| Compound | Symmetry | Functional | Result |
|---|---|---|---|
| BaAl2ZrO6 | P4/mmm | PBE | volume of the conventional unit cell 107.2 Å³; number of atoms in the cell 10 |
| GaRbFr2F6 | Fm-3m, no. 225 | r2SCAN | volume of the conventional unit cell 789.2 Å³; number of formula units Z 4 |
| K2AgAuZrTe4 | C222 | BLYP | volume of the conventional unit cell (Z = 2) 677.4 Å³; volume per atom 37.63 Å³ |
| Rh2BaO6 | P-31m, no. 162 | MS1 | volume of the conventional unit cell (9 atoms) 134.1 Å³; volume per atom 14.91 Å³ |
| AlIrHfMg | F-43m, no. 216 | PBEsol+D3(BJ)-ATM | volume of the conventional unit cell 251.5 Å³; number of formula units Z 4 |
| SnGeSi6 | Amm2, no. 38 | GFN1-xTB (tight binding) | volume of the conventional unit cell 373.3 Å³; number of formula units Z 2 |
| BiIn4 | P-3m1, no. 164 | r²SCAN+SOC | volume of the conventional unit cell 140.3 Å³; number of atoms in the cell 5; volume per atom 28.06 Å³ |
| Ga2Y4O | I4/mmm, no. 139 | r²SCAN+rVV10 | volume of the conventional unit cell 319.8 Å³; number of atoms in the cell 14; volume per atom 22.84 Å³ |
| Ag2PdSn | P3m1 | PET-OMat-S (machine-learned potential) | volume of the conventional unit cell (Z = 1) 76.86 Å³; volume per atom 19.21 Å³ |
| Ru5PdSi4 | P4/mmm | SevenNet-l3i5 (machine-learned potential) | volume of the conventional unit cell 131.1 Å³; number of formula units Z 1; volume per atom 13.11 Å³ |
| Cs2Te2 | P63/mmc, no. 194 | r2SCAN | volume of the conventional unit cell 426.1 Å³; number of atoms in the cell 8; volume per atom 53.26 Å³ |
| Zn2MgSrF8 | Cmmm, no. 65 | PBEsol | volume of the conventional unit cell 313.4 Å³; number of formula units Z 2 |
| AlBe4CuO6 | P63/mmc, no. 194 | r²SCAN+U | volume of the conventional unit cell (24 atoms) 187.4 Å³; volume per atom 7.810 Å³ |
| TaC | P63/mmc, no. 194 | SCAN | volume of the conventional unit cell (Z = 2) 51.55 Å³ |
| Hg3CdSTe3 | R3m, no. 160 | r2SCAN | volume of the conventional unit cell (hexagonal axes) 788.9 Å³; number of atoms in the cell 24 |
| AgMnF6 | R-3, no. 148 | r2SCAN | volume of the conventional unit cell (hexagonal axes) 305.6 Å³; number of formula units Z 3; volume per atom 12.73 Å³ |
| AlGa5N6 | R3, no. 146 | r2SCAN | volume of the conventional unit cell (hexagonal axes, 36 atoms) 405.2 Å³ |
| Si3GeSn2 | P3m1, no. 156 | HSE06 | volume of the conventional unit cell 150.7 Å³; number of formula units Z 1 |
| TiW2VSi8 | P4/mmm, no. 123 | PET-OMat-S (machine-learned potential) | volume of the conventional unit cell (12 atoms) 163.3 Å³ |
| ZrTiSe4 | P-3m1, no. 164 | rev-vdW-DF2 | volume of the conventional unit cell (12 atoms) 277.7 Å³ |
| SnAu8 | Immm, no. 71 | r2SCAN | volume of the conventional unit cell (18 atoms) 326.0 Å³ |
| VRhO4 | I41md, no. 109 | r²SCAN+U | volume of the conventional unit cell (24 atoms) 243.1 Å³ |
| HgSn2BeSe4 | P2/m, no. 10 | PBEsol | volume of the conventional unit cell (8 atoms) 179.5 Å³; volume per atom 22.43 Å³ |
| VRb3Se4 | I-43m, no. 217 | r²SCAN+rVV10 | volume of the conventional unit cell 541.8 Å³; number of formula units Z 2 |